{"compound": "MoRuAl", "space_group": "I4mm, #107", "method": "r2SCAN+SOC", "volume of the unit cell [Å³]": 85.08, "number of formula units Z": 2}
{"compound": "bismuth antimonide", "space_group": "R3m, #160", "method": "r²SCAN", "cell volume V (hexagonal axes, 6 atoms) [Å³]": 205.9, "volume per atom [Å³]": 34.31}
{"compound": "Sr2GaPb", "space_group": "Amm2, #38", "method": "r²SCAN", "unit cell volume (8 atoms) [Å³]": 270.5}
{"compound": "SrZr4N5", "space_group": "C2/m, #12", "method": "r²SCAN", "unit cell volume (Z = 2) [Å³]": 259.4}
{"compound": "Ce2AsBr2", "space_group": "P-3m1, #164", "method": "r2SCAN+rVV10", "cell volume V [Å³]": 157.0, "number of formula units Z": 1, "volume per atom [Å³]": 31.40}
{"compound": "PbTiO3", "space_group": "C2/m", "method": "BLYP", "unit-cell volume [Å³]": 299.2, "number of atoms in the cell": 20, "volume per atom [Å³]": 14.96}
{"compound": "Co3NiGe2", "space_group": "Pm, #6", "method": "GGA-PBEsol", "unit cell volume [Å³]": 134.2, "number of formula units Z": 2}
{"compound": "ordered Sn0.25Ge0.75", "space_group": "P3m1, #156", "method": "PET-OMAD-S (machine-learned potential)", "volume of the unit cell (4 atoms) [Å³]": 102.6}
{"compound": "V5B2Pb", "space_group": "I4/mcm, #140", "method": "GGA-PBEsol", "unit-cell volume [Å³]": 405.7, "number of atoms in the cell": 32}
{"compound": "SrPdH6", "space_group": "R-3m, #166", "method": "r²SCAN", "unit cell volume (hexagonal axes) [Å³]": 248.8, "number of atoms in the cell": 24}
{"compound": "W2Ru3Ni", "space_group": "P1, #1", "method": "r2SCAN+rVV10", "unit cell volume [Å³]": 83.02, "number of atoms in the cell": 6}
{"compound": "RbTaSCl4", "space_group": "C2, #5", "method": "r²SCAN", "volume of the unit cell (14 atoms) [Å³]": 407.1}
{"compound": "C6H6BrNO", "space_group": "P21, #4", "method": "rVV10", "volume of the conventional unit cell [Å³]": 313.3, "number of formula units Z": 2}
{"compound": "Ti2Mo2N3", "space_group": "I4/mmm, #139", "method": "r²SCAN", "unit cell volume (Z = 2) [Å³]": 149.5, "volume per atom [Å³]": 10.68}
{"compound": "Au2AgSn2", "space_group": "P-3m1, #164", "method": "SOGGA", "unit cell volume (5 atoms) [Å³]": 107.2}
{"compound": "CaLa4Y", "space_group": "P4/mmm", "method": "r²SCAN", "cell volume V [Å³]": 229.3, "number of atoms in the cell": 6, "volume per atom [Å³]": 38.21}
{"compound": "BiInS3", "space_group": "Pnma, #62", "method": "GGA-PBE", "volume of the conventional unit cell (20 atoms) [Å³]": 506.0}
{"compound": "BaSn2S3", "space_group": "I4/mmm, #139", "method": "PET-OMAD-S (machine-learned potential)", "volume of the conventional unit cell [Å³]": 321.8, "number of atoms in the cell": 12, "volume per atom [Å³]": 26.82}
{"compound": "Ba2SrAl2SnO9", "space_group": "P-3m1, #164", "method": "MACE-MPA-0 (machine-learned potential)", "volume of the conventional unit cell [Å³]": 191.9, "number of formula units Z": 1}
{"compound": "Sn3Te2Se", "space_group": "Pnma, #62", "method": "r2SCAN+rVV10", "unit cell volume [Å³]": 735.4, "number of atoms in the cell": 24}
{"compound": "TiGeO4", "space_group": "P21/c, #14", "method": "PET-OMAD-S (machine-learned potential)", "unit cell volume [Å³]": 118.5, "number of formula units Z": 2}
{"compound": "MgMn4Sn", "space_group": "F-43m, #216", "method": "HSE", "unit cell volume [Å³]": 311.4, "number of formula units Z": 4, "volume per atom [Å³]": 12.98}
{"compound": "K3Ag3AsP", "space_group": "R3m, #160", "method": "LDA", "unit cell volume (hexagonal axes) [Å³]": 595.4, "number of atoms in the cell": 24}
{"compound": "NiGeSe3", "space_group": "C2/m, #12", "method": "r2SCAN+rVV10", "unit cell volume [Å³]": 465.2, "number of atoms in the cell": 20}
{"compound": "In2Al2P3As", "space_group": "Amm2, #38", "method": "GGA-PBE", "cell volume V [Å³]": 386.0, "number of formula units Z": 2}
{"compound": "Sr2CuZnN", "space_group": "P4/mmm, #123", "method": "vdW-DF3-opt2", "unit cell volume [Å³]": 106.7, "number of atoms in the cell": 5, "volume per atom [Å³]": 21.33}
{"compound": "magnesium germanium diphosphide", "space_group": "Pna21, #33", "method": "PET-OMat-S (machine-learned potential)", "cell volume (Z = 4) [Å³]": 362.3, "volume per atom [Å³]": 22.64}
{"compound": "Mn2PtPdNi4", "space_group": "Pmmm", "method": "GGA-PBEsol", "cell volume V [Å³]": 96.39, "number of formula units Z": 1}
{"compound": "NbRu2RhAl2", "space_group": "P4mm, #99", "method": "optB88-vdW", "unit cell volume (Z = 1) [Å³]": 86.56, "volume per atom [Å³]": 14.43}
{"compound": "Lu4YAc3O12", "space_group": "Pm, #6", "method": "r²SCAN", "cell volume V [Å³]": 297.6, "number of formula units Z": 1}
{"compound": "Cs2Pb2ClF5", "space_group": "P4mm, #99", "method": "r²SCAN", "unit cell volume [Å³]": 254.8, "number of formula units Z": 1}
{"compound": "β-cristobalite SiO2", "space_group": "I-42d", "method": "rigid-ion Morse (force field)", "remark": "doubtful", "unit cell volume [Å³]": 204.1, "number of formula units Z": 4, "volume per atom [Å³]": 17.01}